Simulation summary

C4 Mo1 Nb2 Ti1 (I4̄m2) by PET-MAD-S 1.6 (machine-learned potential) -> cell volume V 172.2 Å³, number of atoms in the cell 16
Ir4 Ru5 (I4/mmm) by PET-OMat-S (machine-learned potential) -> cell volume V (Z = 2) 254.2 Å³
Ba1 Fe2 O8 Si2 (P3̄c1) by PBE+U -> cell volume V (26 atoms) 417.8 Å³
Si1 Sr1 Zn1 (I4₁md) by r2SCAN -> cell volume V 283.2 Å³, number of atoms in the cell 12
rock-salt EuS by HSE06 -> cell volume V 213.2 Å³, number of atoms in the cell 8, volume per atom 26.65 Å³
C4 Ge2 Si1 Sn1 (Aem2) by PET-OMAD-S (machine-learned potential) -> cell volume V 396.4 Å³, number of formula units Z 4
I1 Li1 O6 Ti2 (R3) by r2SCAN -> cell volume V (hexagonal axes) 337.5 Å³, number of formula units Z 3
Gd1 O3 Sc1 (Pnma) by r2SCAN -> cell volume V 250.3 Å³, number of formula units Z 4
Fe2 Ni1 Pt1 (R3̄m) by PET-OMat-S (machine-learned potential) -> cell volume V (hexagonal axes, 12 atoms) 153.9 Å³
Al2 As2 Ga1 Sb1 (P3m1) by PET-MAD-S 1.6 (machine-learned potential) -> cell volume V (6 atoms) 150.0 Å³
Ga4 Se7 Sn1 (Pc) by r2SCAN+rVV10 -> cell volume V 634.8 Å³, number of formula units Z 2
Pb5Se4Te (Immm) by PBEsol -> cell volume V 588.2 Å³, number of formula units Z 2, volume per atom 29.41 Å³
Ga1 In1 O4 Zn1 (R3m) by PBE -> cell volume V (hexagonal axes) 258.6 Å³, number of formula units Z 3
ScGaO3 (R3c) by PBEsol -> cell volume V (hexagonal axes) 318.6 Å³, number of formula units Z 6
Cu1 In1 S2 (P3m1) by r2SCAN+rVV10 -> cell volume V (Z = 1) 76.32 Å³
Ca3 Ge1 N1 (Pm3̄m) by PBEsol -> cell volume V (5 atoms) 107.5 Å³
Al1 Na1 Te2 (I4/mcm) by r2SCAN+rVV10 -> cell volume V (16 atoms) 458.7 Å³
NbN (Fm-3m) by PBE -> cell volume V 86.30 Å³, number of atoms in the cell 8
Au2 Sr1 Zn2 (Fmmm) by BLYP -> cell volume V 463.5 Å³, number of formula units Z 4, volume per atom 23.17 Å³
Pb2 S1 Se1 (Imma) by PET-MAD-S 1.6 (machine-learned potential) -> cell volume V 901.1 Å³, number of formula units Z 8
Au1 Fe5 Pt4 (P4/m) by r2SCAN -> cell volume V (10 atoms) 141.0 Å³
Cu1 Fe1 (R3̄m) by EAM (force field) -> cell volume V (hexagonal axes) 71.09 Å³, number of formula units Z 3, volume per atom 11.85 Å³
F8 Lu1 Sr1 Y1 (C2) by PET-MAD-S 1.6 (machine-learned potential) -> cell volume V 284.4 Å³, number of atoms in the cell 22
Ba3 In4 O10 Sr1 (P1) by SevenNet-0 (machine-learned potential) -> cell volume V 312.3 Å³, number of atoms in the cell 18